α-Cs3Sb2Cl9 in P-3m1 by PBE+D4 -> conventional cell volume 474.4 Å³, number of atoms in the cell 14
intermetallic Mg3Hg3CdPb in No. 166 by PBEsol -> conventional cell volume (hexagonal axes) 528.5 Å³, number of atoms in the cell 24
Sr3GeO in Imma by HSE06 -> conventional cell volume (Z = 4) 516.9 Å³
intermetallic HfIn in No. 129 by optPBE-vdW -> conventional cell volume 93.34 Å³, number of atoms in the cell 4
Cu2PtTe6 (copper platinum telluride) in No. 162 by r²SCAN+rVV10 -> conventional cell volume 214.7 Å³, number of formula units Z 1
ZrTaIr6 in P4/mmm by PBEsol -> conventional cell volume (8 atoms) 119.3 Å³
Ba2Ti3Ru4O18 (barium titanium ruthenium oxide) in No. 14 by r²SCAN -> conventional cell volume 650.2 Å³, number of formula units Z 2
NaHgF3 (sodium mercury fluoride) in No. 161 by r²SCAN -> conventional cell volume (hexagonal axes) 440.8 Å³, number of atoms in the cell 30, volume per atom 14.69 Å³
ZnCuAgSiS4 in No. 82 by LDA -> conventional cell volume (Z = 2) 293.5 Å³
Ta4RuC3 (tantalum ruthenium carbide) in No. 156 by r²SCAN -> conventional cell volume 99.60 Å³, number of formula units Z 1, volume per atom 12.45 Å³
AgSc3As2Se2 in P-4m2 by r²SCAN+SOC -> conventional cell volume 223.0 Å³, number of formula units Z 1
C15 ZrFe2 in Fd-3m by EAM (force field) -> conventional cell volume 328.2 Å³, number of atoms in the cell 24
WS2 (tungsten sulfide) in No. 166 by optPBE-vdW -> conventional cell volume (hexagonal axes) 169.8 Å³, number of atoms in the cell 9
CsPd2As2 in Cmcm by r²SCAN -> conventional cell volume 533.8 Å³, number of atoms in the cell 20
LiCsTeCl6 in No. 149 by LDA -> conventional cell volume (Z = 1) 270.6 Å³, volume per atom 30.07 Å³
RuTl2Cl2Br4 in No. 12 by PBEsol -> conventional cell volume 486.4 Å³, number of atoms in the cell 18
Tl3PS4 in Pnma by PBEsol -> conventional cell volume (Z = 4) 831.7 Å³, volume per atom 25.99 Å³
fcc Hf by PET-OMAD-S (machine-learned potential) -> conventional cell volume (4 atoms) 86.55 Å³
ZnGeP2 in No. 25 by SevenNet-l3i5 (machine-learned potential) -> conventional cell volume (4 atoms) 81.74 Å³
AlO(OH)·H2O in P1 by r²SCAN+rVV10 -> conventional cell volume 49.49 Å³, number of atoms in the cell 7, volume per atom 7.070 Å³
Nb2Hf2CN3 in No. 6 by r²SCAN -> conventional cell volume (Z = 1) 91.06 Å³
Nb2Si4C5 in R-3m by rVV10 -> conventional cell volume (hexagonal axes, 33 atoms) 383.3 Å³
Ca2CdO3 in Immm by r²SCAN -> conventional cell volume (12 atoms) 163.3 Å³
Fe6PtGe in P4/mmm by SevenNet-l3i5 (machine-learned potential) (remark: doubtful: it relaxed to a cell whose proportions differ from the given one's by over 8%) -> conventional cell volume (Z = 1) 102.2 Å³
KAlTe2 (potassium aluminum telluride) in No. 71 by PBEsol -> conventional cell volume 610.0 Å³, number of atoms in the cell 16, volume per atom 38.13 Å³
Ta2WMo in Fm-3m by LDA -> conventional cell volume 258.2 Å³, number of formula units Z 4
HfSnPtS6 in P312 by BEEF-vdW -> conventional cell volume 217.6 Å³, number of formula units Z 1
fluorite-type NiSi2 by LDA -> conventional cell volume (12 atoms) 154.0 Å³, volume per atom 12.84 Å³
Rb4SSe in No. 123 by MS2 -> conventional cell volume 247.4 Å³, number of formula units Z 1
SnGe3 (tin germanide) in No. 156 by PBEsol -> conventional cell volume 102.7 Å³, number of formula units Z 1
PtCu5 in P4/mmm by PET-MAD-S 1.6 (machine-learned potential) -> conventional cell volume 73.30 Å³, number of formula units Z 1, volume per atom 12.22 Å³
intermetallic FeRu3Pt4 in No. 139 by PBEsol (remark: not the ground state; doubtful) -> conventional cell volume 223.9 Å³, number of atoms in the cell 16